DFT results

formula  symmetry  system  functional  remark  result
RuMgO4F  C2/m, #12  -  PBEsol+DMFT  -  long-time d-shell moment in the paramagnet (maximum over sites) 0.486 μ_B; maximum instantaneous local moment of a d shell 1.704 μ_B
TaW4MoAs6  P3m1  -  PBEsol+DMFT  -  long-time d-shell moment in the paramagnet (maximum over sites) 0.194 μ_B; maximum instantaneous local moment of a d shell 1.805 μ_B; quasiparticle mass enhancement 1/Z 1.023
HfCr6P4 (hafnium chromium phosphide)  P-6m2, #187  -  PBEsol+DMFT  -  long-time d-shell moment in the paramagnet (maximum over sites) 0.763 μ_B; maximum instantaneous local moment of a d shell 2.090 μ_B; quasiparticle mass enhancement 1/Z 1.600
Fe2Co2Al7 intermetallic  C2/m, #12  (010)-oriented surface, 7.4 Å film  PBEsol+DMFT  -  long-time d-shell moment in the paramagnet (maximum over sites) 0.679 μ_B; maximum instantaneous local moment of a d shell 1.778 μ_B; quasiparticle mass enhancement 1/Z 1.769
MnFe2PtPd2  C2/m  on the lattice of MnFe2PtNi2  PBEsol+DMFT  -  long-time d-shell moment in the paramagnet (maximum over sites) 3.417 μ_B; maximum instantaneous local moment of a d shell 3.611 μ_B
HgCoS2 (mercury cobalt sulfide)  P6_3/mmc, #194  -  PBEsol+DMFT  -  long-time d-shell moment in the paramagnet (maximum over sites) 0.146 μ_B; maximum instantaneous local moment of a d shell 1.353 μ_B; quasiparticle mass enhancement 1/Z 1.176
Mn4CoPtNi4 intermetallic  P4/m, #83  +3% biaxial strain in the (001) plane  PBEsol+DMFT  not the ground state  long-time d-shell moment in the paramagnet (maximum over sites) 3.485 μ_B; maximum instantaneous local moment of a d shell 3.658 μ_B
FeCaSrBaO6  I-4m2, #119  -  PBEsol+DMFT  -  long-time d-shell moment in the paramagnet (maximum over sites) 2.640 μ_B; maximum instantaneous local moment of a d shell 2.950 μ_B
Co4CuAgAl2  Cmmm  +3% biaxial strain in the (001) plane  PBEsol+DMFT  -  long-time d-shell moment in the paramagnet (maximum over sites) 1.019 μ_B; maximum instantaneous local moment of a d shell 1.621 μ_B; quasiparticle mass enhancement 1/Z 3.320
IrMoO5 (iridium molybdenum oxide)  Amm2, #38  at 2 GPa  PBEsol+DMFT  -  long-time d-shell moment in the paramagnet (maximum over sites) 0.059 μ_B; maximum instantaneous local moment of a d shell 1.581 μ_B; quasiparticle mass enhancement 1/Z 1.036
Sr2MnS2F2  P-4m2  In substituting for Mn, 1 in 4  PBEsol+DMFT  -  long-time d-shell moment in the paramagnet (maximum over sites) 4.781 μ_B; maximum instantaneous local moment of a d shell 4.804 μ_B
Sc2Mn3Ge (scandium manganese germanide)  P6_3/mmc, #194  -  PBEsol+DMFT  -  long-time d-shell moment in the paramagnet (maximum over sites) 0.545 μ_B; maximum instantaneous local moment of a d shell 2.115 μ_B; quasiparticle mass enhancement 1/Z 1.527
Sc2TiZn intermetallic  P4/mmm, #123  -  PBEsol+DMFT  -  long-time d-shell moment in the paramagnet (maximum over sites) 0.319 μ_B; maximum instantaneous local moment of a d shell 1.718 μ_B; quasiparticle mass enhancement 1/Z 1.136
Ir3Co4Ag intermetallic  Cm, #8  -  PBEsol+DMFT  -  long-time d-shell moment in the paramagnet (maximum over sites) 0.958 μ_B; maximum instantaneous local moment of a d shell 1.670 μ_B; quasiparticle mass enhancement 1/Z 2.167
MnFe2CoNi2 intermetallic  P4/mmm, #123  (110)-oriented surface, 5.2 Å film  PBEsol+DMFT  -  long-time d-shell moment in the paramagnet (maximum over sites) 3.891 μ_B; maximum instantaneous local moment of a d shell 3.976 μ_B
Mn3FeCo4 intermetallic  P4/mmm, #123  -  PBEsol+DMFT  -  long-time d-shell moment in the paramagnet (maximum over sites) 3.158 μ_B; maximum instantaneous local moment of a d shell 3.408 μ_B
Ba2TiMnSe6 (barium titanium manganese selenide)  P-3m1, #164  +2.25% biaxial strain in the (0001) plane, other dimensions held  PBEsol+DMFT  not the ground state  long-time d-shell moment in the paramagnet (maximum over sites) 3.178 μ_B; maximum instantaneous local moment of a d shell 3.410 μ_B
Fe2Si (iron silicide)  P-3m1, #164  -  PBEsol+DMFT  -  long-time d-shell moment in the paramagnet (maximum over sites) 2.298 μ_B; maximum instantaneous local moment of a d shell 2.572 μ_B
Pt2PdSe6  P-31m  -  PBEsol+DMFT  -  long-time d-shell moment in the paramagnet (maximum over sites) 0.057 μ_B; maximum instantaneous local moment of a d shell 0.944 μ_B; quasiparticle mass enhancement 1/Z 1.030
Ir2Ni  P-3m1  +2% uniaxial strain along [11-20]  PBEsol+DMFT  -  long-time d-shell moment in the paramagnet (maximum over sites) 0.171 μ_B; maximum instantaneous local moment of a d shell 1.054 μ_B; quasiparticle mass enhancement 1/Z 1.287
V3S4 (vanadium sulfide)  C2/m, #12  (110)-oriented surface, 6.1 Å film  PBEsol+DMFT  not the ground state  long-time d-shell moment in the paramagnet (maximum over sites) 1.655 μ_B; maximum instantaneous local moment of a d shell 2.298 μ_B
MoPt3 intermetallic  I4/mmm, #139  -  PBEsol+DMFT  -  long-time d-shell moment in the paramagnet (maximum over sites) 0.278 μ_B; maximum instantaneous local moment of a d shell 1.822 μ_B; quasiparticle mass enhancement 1/Z 1.146
AuNiO2 (gold nickel oxide)  P6_3/mmc, #194  on the lattice of AuRhO2  PBEsol+DMFT  -  long-time d-shell moment in the paramagnet (maximum over sites) 1.687 μ_B; maximum instantaneous local moment of a d shell 1.804 μ_B; quasiparticle mass enhancement 1/Z 2.990
RuCo3 intermetallic  P-6m2, #187  (11-20)-oriented surface, 7.7 Å film  PBEsol+DMFT  -  long-time d-shell moment in the paramagnet (maximum over sites) 1.440 μ_B; maximum instantaneous local moment of a d shell 1.818 μ_B; quasiparticle mass enhancement 1/Z 2.764